## cubic Sn3As4 (space group P-43m, #215)
GGA-PBEsol results
volume of the conventional unit cell (Z = 1): 190.0 Å³

## CdO (space group Fm-3m)
MS2 results
volume of the conventional unit cell (Z = 4): 103.4 Å³